First-principles data

We ran r2SCAN+rVV10 on triclinic tin tungsten oxide SnWO3 in P-1, no. 2 and found that its unit cell volume is 153.4 Å³ and its number of atoms in the cell is 10. When rhombohedral In2ZnS4 in R3m, no. 160 is calculated with LDA, the unit cell volume (hexagonal axes) is 462.1 Å³ and the number of atoms in the cell is 21. When spinel Si3N4 is calculated with PBE, the unit cell volume (Z = 8) is 472.6 Å³ and the volume per atom is 8.440 Å³. We ran rVV10 on Tl3GaO4Cl4 in Fmm2 and found that its unit cell volume (48 atoms) is 976.9 Å³. When monoclinic intermetallic Ba3Sr3Mg2 in C2/m, no. 12 is calculated with PBEsol, the unit cell volume is 745.3 Å³ and the number of atoms in the cell is 16. When monoclinic technetium germanide Tc3Ge in C2/m, no. 12 is calculated with r²SCAN, the unit cell volume is 223.8 Å³ and the number of atoms in the cell is 16. We ran PBE on monoclinic zirconium oxide ZrO2 in P21/m, no. 11 and found that its unit cell volume is 72.42 Å³ and its number of atoms in the cell is 6. When monoclinic HgAg2SiS3Se in Cm, no. 8 is calculated with SOGGA, the unit cell volume is 352.6 Å³, the number of atoms in the cell is 16 and the volume per atom is 22.04 Å³. When orthorhombic sodium iron chloride NaFeCl4 in P212121, no. 19 is calculated with r2SCAN+U+rVV10, the unit cell volume (24 atoms) is 600.5 Å³. We ran r²SCAN on trigonal strontium tantalum phosphide Sr4TaP in P-3m1, no. 164 and found that its unit cell volume (78 atoms) is 3500 Å³. We ran r2SCAN+rVV10 on trigonal barium gallium hydride BaGa2H2 in P-3m1, no. 164 and found that its unit cell volume is 85.90 Å³ and its number of atoms in the cell is 5. When BaSrBi2O6 in Cm is calculated with PBEsol, the unit cell volume is 319.3 Å³ and the number of atoms in the cell is 20. We ran LDA on monoclinic hafnium zirconium selenide Hf3ZrSe8 in C2/m, no. 12 and found that its unit cell volume (24 atoms) is 568.7 Å³. We ran r²SCAN on SrLaCo in Cmcm and found that its unit cell volume is 404.4 Å³, its number of formula units Z is 4 and its volume per atom is 33.70 Å³. When cubic barium lead niobium oxide BaPbNb2O6 in Fm-3m, no. 225 is calculated with PBE, the unit cell volume (40 atoms) is 551.5 Å³ and the volume per atom is 13.79 Å³. We ran r²SCAN on GaTiO3I in R-3 and found that its unit cell volume (hexagonal axes) is 772.2 Å³ and its number of formula units Z is 6. When cubic lead aluminum bismuth oxide Pb2AlBiO6 in Fm-3m, no. 225 is calculated with PBEsol, the unit cell volume (40 atoms) is 509.6 Å³ and the volume per atom is 12.74 Å³. We ran r2SCAN+rVV10 on tetragonal cesium bismuth chloride Cs3BiCl6 in P42/m, no. 84 and found that its unit cell volume is 675.2 Å³ and its number of atoms in the cell is 20. When orthorhombic intermetallic W2Mo4RuCu in Pmmm, no. 47 is calculated with PBEsol, the unit cell volume (8 atoms) is 118.3 Å³. When orthorhombic intermetallic TaVMo2 in Cmmm, no. 65 is calculated with HSE06, the unit cell volume (8 atoms) is 123.3 Å³. When Zn6S5Te in P3m1 is calculated with PBE, the unit cell volume is 260.9 Å³, the number of atoms in the cell is 12 and the volume per atom is 21.74 Å³. We ran r2SCAN+rVV10 on rhombohedral lithium aluminum hydride Li5Al6H4 in R-3m, no. 166 and found that its unit cell volume (hexagonal axes) is 530.1 Å³, its number of formula units Z is 3 and its volume per atom is 11.78 Å³. We ran PBEsol on rock-salt InN and found that its unit cell volume (Z = 4) is 99.96 Å³ and its volume per atom is 12.49 Å³. When tetragonal niobium telluride NbTe4 in P4/mcc, no. 124 is calculated with BEEF-vdW, the unit cell volume (10 atoms) is 307.4 Å³.